Computed values

Task: estimate the r²SCAN+rVV10 result for orthorhombic V2MoO8(100) on top of cubic Si(100), fit 2.
Answer: shortest film–substrate distance 1.71 Å

Q: What does r²SCAN with spin–orbit coupling give for Li3RhH4 in Cmcm (remark: The undoped crystal's own electrons and holes change the coefficient by 10 μV/K or more up to 10¹⁹ per cm³ at 600 K and up to 10²⁰ at 900 K, and the second set's often at heavier doping and lower temperature too. Those values, of which some even have their sign reversed, hang on the gap, and on giving electrons and holes the same relaxation time. r2SCAN usually makes a gap too narrow. HSE06 gives these bands a gap of 1.00 eV)?
A: The conductivity-to-relaxation-time ratio (undoped, a direction, 300 K) is 0.0013 ×10¹⁸ per Ω m s, the conductivity-to-relaxation-time ratio (undoped, a direction, 600 K) is 0.52 ×10¹⁸ per Ω m s, the conductivity-to-relaxation-time ratio (undoped, a direction, 900 K) is 4.6 ×10¹⁸ per Ω m s, the undoped electrical conductivity over relaxation time along the b axis at 300 K is 0.00010 ×10¹⁸ per Ω m s, the undoped electrical conductivity over relaxation time along the b axis at 600 K is 0.035 ×10¹⁸ per Ω m s and the undoped electrical conductivity over relaxation time along the b axis at 900 K is 0.28 ×10¹⁸ per Ω m s.

Task: estimate the DFT-r2SCAN result for Nb2VAlB8 in P6/mmm, No. 191.
Answer: average imaginary part of the interband relative permittivity (800–2500 nm) 32

Q: What does DFT-r2SCAN give for the (102) surface of Pb4La4Ti7O24 in P1?
A: The surface energy σ is 1.00 J/m2.

Q: What does DFT-r2SCAN give for AuGaS2 in Cc, No. 9?
A: The powder SHG coefficient is 18.5 pm/V, the maximum SHG coefficient d for parallel pump and harmonic polarizations is 30.6 pm/V and the nonlinear optical Miller delta δ_M is 0.092 pm/V.

Q: What does r²SCAN+rVV10 give for Sn2Ge2Sb5 in R-3m, No. 166?
A: The enthalpy of formation is 0.10 eV atom⁻¹.

Q: What does r²SCAN with spin–orbit coupling give for VFe4Ni3 in Immm, No. 71?
A: The spin contribution to the magnetization is 1.38 T.

Q: What does DFT-r2SCAN give for KEu2Si4O10F in P2_1/c, No. 14?
A: The μ_0M_s is 0.63 T.

Q: What does r²SCAN with spin–orbit coupling give for hole transport in Al2(PO4)(OH)3 in C2/m, No. 12?
A: The absolute Seebeck coefficient S(T = 900 K) at doping level N = 1e+18 cm⁻³ is 822 μV K⁻¹, the absolute Seebeck coefficient S(T = 900 K) at doping level N = 1e+19 cm⁻³ is 624 μV K⁻¹, the absolute Seebeck coefficient S(T = 900 K) at doping level N = 1e+20 cm⁻³ is 425 μV K⁻¹ and the absolute Seebeck coefficient S(T = 900 K) at doping level N = 1e+21 cm⁻³ is 229 μV K⁻¹.

Task: estimate the DFT-r2SCAN result for Ti3B3N in Cmcm, No. 63.
Answer: DOS at E_F 0.28 per eV per atom

Task: estimate the DFT-r2SCAN result for PdP3O9 in Cc, No. 9.
Answer: average spin moment per Pd atom including induced moments 1 μB

Task: estimate the DFT-r2SCAN result for TaNb2Ge2 in P4/mbm.
Answer: shear modulus 94.9 GPa, elastic modulus 245 GPa, Poisson coefficient 0.29, ρ_calc 10.2 g/cm^3, bulk modulus −V(∂P/∂V) 193 GPa and universal anisotropy factor A_U 0.36

Q: What does DFT-r2SCAN give for MoMnInC in P-3m1, No. 164?
A: The maximum ρλ over the transport axes is 81.4 ×10⁻¹⁶ Ω m² and the spin polarization of the current is -1 %.

Q: What does r²SCAN's bands fitted to HSE06's (with spin-orbit coupling) give for RbF·H2O in Pnma, No. 62?
A: The electronic band gap used (HSE06 hybrid functional, spin-orbit effects included) is 7.32 eV.

Q: What does DFT-HSE06 give for Cu4ZnAl in C2/m, No. 12?
A: The volume is 12.7 Å3/atom.

Task: estimate the DFT-HSE06 result for Rb vacancy in RbTmP4O12 in P21/c (remark: further charges may be stable; 4f levels left out).
Answer: transition level ε(0/-) measured from the VBM 0.65 eV and transition level ε(0/-) measured down from the CBM 6.93 eV

Q: What does DFT-r2SCAN give for Sr2PtAl7 in P-4m2, No. 115?
A: The Im ε_inter at ħω = 0.5 eV is 38, the Im ε_inter at ħω = 0.75 eV is 36, the Im ε_inter at ħω = 1 eV is 25, the Im ε_inter at ħω = 1.25 eV is 19, the Im ε_inter at ħω = 1.5 eV is 23 and the Im ε_inter at ħω = 2 eV is 28.

Q: What does DFT-r2SCAN give for ordered Mg2.5Zn0.5Au in Pbam, No. 55?
A: The closest Mg–Zn contact distance is 2.72 Å and the closest Mg–Au contact distance is 2.82 Å.

Task: estimate the r²SCAN+rVV10 result for CdPdTeO6 in P-31c, No. 163.
Answer: enthalpy of formation -1.05 eV atom⁻¹

Q: What does CAM-B3LYP give for CoPTe in P2_13, No. 198?
A: The calculated lowest direct band-gap energy E_dir is 4.033 eV.

Q: What does DFT-r2SCAN give for ordered Hf0.5Ti0.5B2 in P6/mmm, No. 191?
A: The enthalpy of formation is -1.08 eV atom⁻¹.

Q: What does DFT-PBEsol give for Pt2PdAl in Fmmm, No. 69?
A: The minimum optical phonon frequency ω_min at the Γ point (imaginary modes negative) is 61.96 cm-1.

Q: What does DFT-r2SCAN give for FePt5Sb in P4/mmm, No. 123?
A: The calculated E_g^SOC is 0.00 eV.

Q: What does DFT-r2SCAN give for La2CuAu in Pmc2_1, No. 26?
A: The volume is 26.4 Å3/atom.